Simulation summary

Sm5Ir3 (#130) | DFT-r2SCAN (remark: 4f levels left out) | states at Fermi level 0.66 per eV per atom | unenhanced Sommerfeld coefficient 12.40 mJ/(mol K²) | density 11.12 g/cm³ | states at Fermi level with spin-orbit coupling 0.68 per eV per atom
a-W56Zr5N39 | DFT-r2SCAN (remark: a learned potential made the glass) | states at Fermi level 0.38 per eV per atom | bare Sommerfeld coefficient 1.09 ×10⁻⁴ k_B/K per atom
SmPu2O6 (#164) | DFT-r2SCAN (remark: 4f levels left out) | states at Fermi level 0.32 per eV per atom | unenhanced Sommerfeld coefficient 6.75 mJ/(mol K²) | density 10.36 g/cm³ | net moment without 4f moments 7 μB per formula unit | states at Fermi level with spin-orbit coupling 0.36 per eV per atom
amorphous Ni50B40Mo10 | DFT-r2SCAN (remark: a learned potential made the glass) | states at Fermi level 0.47 per eV per atom | bare Sommerfeld coefficient 1.3 ×10⁻⁴ k_B/K per atom